formula  space group  system  method  result
tungsten digermanide  I4/mmm  +1% strain along [110], no Poisson relaxation  HSE06  electronic density of states near the Fermi level (within about 0.2 eV) 0.105 states/eV per atom; strain energy per atom 1.919 meV per atom; uniaxial stress σ (positive in tension) 4.162 GPa
Ca$_{3}$Ga$_{4}$Pb$_{2}$  C2/m  -  mBEEF  electronic density of states near the Fermi level (within about 0.2 eV) 0.317 states/eV per atom